Simulation summary

We ran PBEsol on LiAu₇O₄ (space group C2/m, No. 12) and found that its unit cell volume is 395.2 Å³ and its number of atoms in the cell is 24. When MgCdScN (space group R3m, No. 160) is calculated with PBEsol, the unit-cell volume (hexagonal axes) is 810.8 Å³ and the number of formula units Z is 12. When Ge2BiInSe5 (space group Cm) is calculated with HSE06, the conventional cell volume (18 atoms) is 480.4 Å³ and the volume per atom is 26.69 Å³. When SrAl₂O₄ (space group Ama2, No. 40) is calculated with r²SCAN, the conventional cell volume (28 atoms) is 385.6 Å³ and the volume per atom is 13.77 Å³. We ran r²SCAN+rVV10 on Ta2NbTe6 (space group C2/m) and found that its cell volume V is 481.7 Å³, its number of atoms in the cell is 18 and its volume per atom is 26.76 Å³. We ran r²SCAN on Sc₂MnIr₃ (space group P3̄m1, No. 164) and found that its unit-cell volume (Z = 1) is 94.86 Å³. When Pb3Si5 (space group R3m) is calculated with r²SCAN, the cell volume V (hexagonal axes, 24 atoms) is 651.5 Å³. When CsMn₃CuAs₃ (space group Pmm2, No. 25) is calculated with r²SCAN, the unit cell volume is 182.2 Å³ and the number of atoms in the cell is 8. When LiO₂Br (space group P4₂/ncm, No. 138) is calculated with r²SCAN+D3(BJ), the unit cell volume is 220.8 Å³, the number of formula units Z is 4 and the volume per atom is 13.80 Å³. When CsNbBr₆ (space group R3̄, No. 148) is calculated with PBE, the unit cell volume (hexagonal axes) is 931.0 Å³, the number of atoms in the cell is 24 and the volume per atom is 38.79 Å³. When TmCo3B2 (space group P6/mmm) is calculated with r²SCAN, the unit cell volume (6 atoms) is 63.00 Å³. We ran HSE06 on Ti₄CoNi₇ (space group P2/m, No. 10) and found that its conventional cell volume (12 atoms) is 145.5 Å³. We ran HSE06 on Sc₂Ti₂O₇ (space group C2/m, No. 12) and found that its unit cell volume (Z = 2) is 286.7 Å³. When ScBH (space group R3̄m, No. 166) is calculated with r²SCAN+rVV10, the unit-cell volume (hexagonal axes, 18 atoms) is 168.7 Å³ and the volume per atom is 9.370 Å³. When Sc2ZnGe2 (space group P4/mbm) is calculated with r²SCAN, the volume of the unit cell (Z = 2) is 181.0 Å³ and the volume per atom is 18.10 Å³. When BaSrH3I (space group C2/m) is calculated with LDA, the cell volume is 478.6 Å³ and the number of atoms in the cell is 24. When NaMgSnPS (space group P63mc) is calculated with r²SCAN+rVV10, the unit-cell volume (Z = 2) is 223.8 Å³ and the volume per atom is 22.38 Å³. When Sc₃Hf₃Ru₈Bi₂ (space group Pm3̄m, No. 221) is calculated with PBEsol, the unit cell volume is 263.4 Å³ and the number of formula units Z is 1. When La₂Co₃NiB₄ (space group C222, No. 21) is calculated with r²SCAN, the unit cell volume is 263.6 Å³ and the number of atoms in the cell is 20. When In₂AlAs₂Sb (space group P3m1, No. 156) is calculated with r²SCAN, the cell volume is 172.3 Å³ and the number of formula units Z is 1. When AlIn₃Se₈ (space group Cm, No. 8) is calculated with r²SCAN+D3(BJ), the volume of the conventional unit cell (24 atoms) is 604.6 Å³ and the volume per atom is 25.19 Å³. We ran r²SCAN+rVV10 on Mg₂CdSe₃ (space group Cc, No. 9) and found that its unit cell volume (24 atoms) is 642.2 Å³. When L12 Mn₃Sb (space group Pm3̄m, No. 221) is calculated with r²SCAN, the volume of the conventional unit cell (4 atoms) is 65.04 Å³. When GeSn₈C (space group R3m, No. 160) is calculated with MACE-MPA-0 (machine-learned potential), the volume of the unit cell (hexagonal axes, 30 atoms) is 910.2 Å³. When Nb₂WSi₆ (space group C222, No. 21) is calculated with r²SCAN+SOC, the unit-cell volume (18 atoms) is 254.2 Å³ and the volume per atom is 14.12 Å³. We ran HSE06 on Ti₂ZrC (space group P6₃/mmc, No. 194) and found that its unit cell volume is 123.6 Å³ and its number of atoms in the cell is 8. When Ba₂ScInS₅ (space group Cmc2₁, No. 36) is calculated with r²SCAN+rVV10, the unit cell volume is 919.8 Å³, the number of formula units Z is 4 and the volume per atom is 25.55 Å³. When Ag₃AuTeSe (space group R3, No. 146) is calculated with PET-MAD-S 1.6 (machine-learned potential), the unit-cell volume (hexagonal axes, Z = 3) is 435.2 Å³. We ran SG4 on CaInSn (space group P63/mmc) and found that its unit cell volume is 156.1 Å³ and its number of formula units Z is 2. We ran CHGNet 0.3.0 (machine-learned potential) on CeCu₂SiGe (space group I4mm, No. 107) and found that its unit cell volume (10 atoms) is 169.9 Å³. When Co2Al2S5 (space group R3m) is calculated with r²SCAN+rVV10, the cell volume V (hexagonal axes, Z = 24) is 3793 Å³. When Zr₂NiAg (space group Fm3̄m, No. 225) is calculated with PET-OMat-S (machine-learned potential), the conventional cell volume (Z = 4) is 295.4 Å³.